Simulation summary

Within r2SCAN+D3(BJ), F8MgO2V2 (C2/m) (at 1 GPa) is found to have a volume per atom of 13.3 Å3/atom.

Al2GaP3 (I-4m2) (+2% biaxial strain in the (001) plane) was studied in r²SCAN (remark: without LO-TO splitting), where its highest phonon wavenumber at q = 0 (without LO–TO splitting) equals 444 cm⁻¹.

NH4HS2O7 (P21/c) was studied in HSE, where its calculated bandgap equals 7.60 eV.

a (110)-oriented Te8V9 surface (P1) was studied in r²SCAN (remark: may be polar), where its surface energy γ equals 0.39 J/m².

PbZr0.25Ge0.75O3/SrTiO3 on AgNbO3(001) was studied in a dielectric-dependent hybrid+SOC (remark: this method failed a lab check: barrier for electrons), where its conduction-band offset (second layer minus the first layer) equals -0.306 eV.

Within r2SCAN+rVV10, an orthorhombic Nb2B3(010)/rhombohedral B(01-12) junction is found to have a minimum distance across the interface d_min of 2.22 Å and an interface dipole potential step ΔV of -0.69 eV.

Within rev-vdW-DF2, S (sulphur) (Cmme) (at 4 GPa) (remark: without LO-TO splitting) is found to have a highest phonon wavenumber at q = 0 (without LO–TO splitting) of 722 cm⁻¹. Experimentally, S (orthorhombic (rhombic), Fddd) at ambient pressure has a highest zone-centre phonon of 477 cm⁻¹ (100 K, Raman-active Ag internal mode, Raman scattering).

Within r2SCAN+SOC, PtTeY2 (R3m) is found to have a volume per atom of 27.4 Å3/atom.

Within r2SCAN+rVV10, Se8VW3 (P-6m2) is found to have a vib. free energy (50 K) of 35 meV per atom, a vib. free energy (100 K) of 32 meV per atom, a vib. free energy (200 K) of 16 meV per atom, a vib. free energy (298 K) of -11 meV per atom, a vib. free energy (600 K) of -136 meV per atom and a vib. free energy (1000 K) of -360 meV per atom.

Within r2SCAN+rVV10, an orthorhombic PtSi(101)/cubic GeTe(111) junction (remark: this method failed a lab check: work of separation) is found to have a work of separation of 1.30 J/m².

Within HSE06+SOC, Sn4SrTe5 (Immm) is found to have an intrinsic Seebeck coefficient along the a axis at 300 K of 267 uV/K, an intrinsic Seebeck coefficient along the a axis at 600 K of 161 uV/K, an intrinsic Seebeck coefficient along the a axis at 900 K of 94 uV/K, a Seebeck coefficient S_b of the undoped material at 300 K of 57 uV/K, a Seebeck coefficient S_b of the undoped material at 600 K of -15 uV/K and a Seebeck coefficient S_b of the undoped material at 900 K of -26 uV/K.

K2Li2SeTe (P4mm) was studied in HSE, where its lowest optical-branch frequency at the BZ center (negative for an imaginary mode) equals 79.91 cm⁻¹.

NaBaYWO6 (F-43m) was studied in r²SCAN, where its electron density-of-states effective mass equals 3.0 mₑ, its effective density of states for electrons at T = 300 K equals 1.3e+20 cm^-3, its energy offset of the second conduction band from the first equals 0.08 eV, its m_h* equals 2.4 mₑ, its hole density-of-states effective mass equals 9.5 mₑ and its effective density of states in the valence band at 300 K equals 7.4e+20 cm^-3.

Within r2SCAN+rVV10, C16H22CdN4O8 (P-1) is found to have a calculated bandgap of 2.23 eV.

N-type conduction in Sc2(CO3)3 (scandium carbonate) (I213) was studied in r2SCAN+SOC (remark: The electrons are so heavy that they may hop rather than move in bands, which the calculation assumes), where its S (900 K, doping 1e+18 cm⁻³) equals -897 uV/K, its S (900 K, doping 1e+19 cm⁻³) equals -698 uV/K, its S (900 K, doping 1e+20 cm⁻³) equals -500 uV/K and its S (900 K, doping 1e+21 cm⁻³) equals -301 uV/K.

AlMn8V3 (P3m1) was studied in r²SCAN, where its magnetic polarization J equals 0.20 T and its spin polarisation P(E_F) equals -38 %.